We ran r2SCAN+D3(BJ) on silicon dioxide (space group I-42d) and found that its mean electronic relative permittivity is 2.183, its long-wavelength refractive index (mean over directions) is 1.478 and its birefringence (extraordinary less ordinary index) is 0.005. Experiment gives SiO2 (amorphous, fused silica glass) a refractive index of 1.458 (at 589 nm). Experiment gives SiO2 (quartz, P3121) a size of the birefringence of 0.009 (approximate value). Experiment gives SiO2 (α-quartz, P3121) an electronic permittivity of 2.4.
We ran MS-B86bl on Co2Ni9Pt (space group P4/mmm) (at 4 GPa) and found that its net magnetic moment is 0.85 μB/atom.
We ran r2SCAN+rVV10 on C5H5ClN4 (space group Cmce) and found that its calculated least direct gap is 3.03 eV.
When Br6Cs2GdK (space group Fm-3m) is calculated with r2SCAN+rVV10, the highest NQR line (Br) is 17.4 MHz.